TlHoTe2 [R-3m] by r2SCAN+rVV10 → isochoric heat capacity (50 K) 63.6 J/(mol K), isochoric heat capacity (100 K) 87.6 J/(mol K), isochoric heat capacity (200 K) 96.4 J/(mol K), isochoric heat capacity (298 K) 98.4 J/(mol K), isochoric heat capacity (600 K) 99.2 J/(mol K), isochoric heat capacity (1000 K) 99.6 J/(mol K)
MnBSi (010) [#11], 5.7 Å slab by PBEsol+DMFT → electronic heat capacity coefficient γ 12.063 mJ/(mol K²)
HfZrTiNi2Pd2As4 [#6] by r²SCAN → energy above hull 21 meV/atom, cohesive energy 4.98 eV/atom, states at Fermi level 0.10 per eV per atom, unenhanced Sommerfeld coefficient 2.6 mJ/(mol K²), density 8.62 g/cm³, formation energy with spin-orbit coupling -0.820 eV/atom
SrAg2SnF8 [#10] by r²SCAN → isochoric heat capacity (50 K) 84 J/(mol K), isochoric heat capacity (100 K) 158 J/(mol K), isochoric heat capacity (200 K) 234 J/(mol K), isochoric heat capacity (298 K) 264 J/(mol K), isochoric heat capacity (600 K) 289 J/(mol K), isochoric heat capacity (1000 K) 295 J/(mol K)